At the r2SCAN+rVV10 with HSE06 band edges level, Bi vacancy in Ba2MgBi2 (Cmc21) (site 4a at 0 0.44 0.79) shows a trap level Et − Ev (+2/+1) of 0.42 eV, a trap depth Ec − Et (+2/+1) of 0.54 eV, a trap level Et − Ev (+1/0) of 0.90 eV and a trap depth Ec − Et (+1/0) of 0.05 eV.

At the hybrid DFT (HSE06) level, C on Si's site next to Mg on Si's site in beta-Si3N4 (P63/m) (remark: some electrons of C_Si–Mg_Si(-4) may be the host's own; C_Si–Mg_Si(-4) may not be converged) shows a trap level Et − Ev (-2/-4) of 4.99 eV and a trap depth Ec − Et (-2/-4) of 0.78 eV.

At the hybrid DFT (HSE06) level, platinum incorporated on the gallium site in a-Ga₄₀O₆₀ (arithmetic mean over sites) (remark: this method failed its lab check; a learned potential made the glass; often metastable) shows a trap level Et − Ev (-1/-2) of 4.34 eV, a trap depth Ec − Et (-1/-2) of -0.59 eV, a trap level Et − Ev (-2/-3) of 3.82 eV, a trap depth Ec − Et (-2/-3) of -0.07 eV, a trap level Et − Ev (-1/-3) of 4.08 eV and a trap depth Ec − Et (-1/-3) of -0.33 eV.

According to r2SCAN+rVV10 with HSE06 band edges, vanadium incorporated on the zinc sublattice in orthorhombic Ba₂ZnSb₂ (Ibam) has a trap level Et − Ev (+1/0) of 0.49 eV and a trap depth Ec − Et (+1/0) of 0.31 eV.

At the r2SCAN+rVV10 with HSE06 band edges level, fluorine incorporated on the tellurium sublattice in monoclinic Cu₂ZnGeTe₃S (Cm) (site 2a: 0.61 0 0.2) shows a trap level Et − Ev (+1/-1) of 0.22 eV and a trap depth Ec − Et (+1/-1) of 0.27 eV.

At the hybrid DFT (HSE06) level, fluorine incorporated on the oxygen sublattice in rhombohedral K₂Cd(SeO₃)₂ (R3̄m) shows a trap level Et − Ev (+1/0) of 2.57 eV, a trap depth Ec − Et (+1/0) of 2.90 eV, a trap level Et − Ev (0/-1) of 3.40 eV and a trap depth Ec − Et (0/-1) of 2.07 eV.

According to r2SCAN with HSE06 band edges, O vacancy in LaSiBO5 (P31) (site 3a at -0.05 0.95 0.45) (remark: further charges may be stable) has a trap level Et − Ev (+2/0) of 3.90 eV and a trap depth Ec − Et (+2/0) of 3.28 eV.

According to r2SCAN with HSE06 band edges, arsenic incorporated on the silicon sublattice in 15R-silicon carbide (site 3a: 0 0 0.27) has a trap level Et − Ev (+1/0) of 2.81 eV and a trap depth Ec − Et (+1/0) of 0.05 eV. When SiC (4H, P63mc) is measured, the defect level below the conduction band is 67 meV (for As, donor, hexagonal site, Hall effect) and the defect level below the conduction band is 0.127 eV (for As, donor, cubic site).

According to r2SCAN with HSE06 band edges, a vacant barium site in orthorhombic BaZn₂Si₂O₇ (Cmcm) (remark: further charges may be stable) has a trap level Et − Ev (-1/-2) of 1.89 eV and a trap depth Ec − Et (-1/-2) of 3.38 eV.

At the hybrid DFT (HSE06) level, zirconium incorporated on the scandium sublattice in monoclinic BaAgScSe₃ (P2₁/m) shows a trap level Et − Ev (+1/0) of 1.28 eV and a trap depth Ec − Et (+1/0) of 0.13 eV.

According to hybrid DFT (HSE06), carbon incorporated on the nitrogen sublattice in monoclinic Ga₇BN₈ (Cm) (Wyckoff 4b, (x, y, z) = (0.08, 0.28, 0.53)) has a trap level Et − Ev (0/-1) of 1.10 eV and a trap depth Ec − Et (0/-1) of 2.33 eV.

At the hybrid DFT (HSE06) level, a vacant oxygen site in orthorhombic RbNa₂BO₃ (Pmmn) (crystallographic site 4f, (x, y, z) = (0.54, 0.25, 0.66)) (remark: further charges may be stable) shows a trap level Et − Ev (+2/+1) of 1.86 eV, a trap depth Ec − Et (+2/+1) of 2.99 eV, a trap level Et − Ev (+1/0) of 2.70 eV and a trap depth Ec − Et (+1/0) of 2.15 eV.

At the r2SCAN with HSE06 band edges level, a vacant thallium site in orthorhombic TlTaS₃ (Pnma) (remark: further charges may be stable) shows a trap level Et − Ev (0/-1) of 0.01 eV and a trap depth Ec − Et (0/-1) of 1.08 eV.

According to hybrid DFT (HSE06), lithium incorporated on the cadmium sublattice in orthorhombic HgCdTe₂ (Pmn2₁) has a trap level Et − Ev (0/-1) of 0.04 eV and a trap depth Ec − Et (0/-1) of 0.68 eV.

According to hybrid DFT (HSE06), Be on In's site next to a vacancy of In in zinc-blende InP (F-43m) (remark: Be_In–v_In(0) can rearrange into a lower defect; the host may rearrange around Be_In–v_In(0); Be_In–v_In can rearrange into a lower defect) has a trap level Et − Ev (0/-3) of 1.20 eV and a trap depth Ec − Et (0/-3) of 0.15 eV.

At the r2SCAN+rVV10 with HSE06 band edges level, interstitial oxygen in beta-lead(II) oxide shows a trap level Et − Ev (+2/0) of 0.65 eV, a trap depth Ec − Et (+2/0) of 2.31 eV, a trap level Et − Ev (0/-2) of 1.76 eV and a trap depth Ec − Et (0/-2) of 1.19 eV.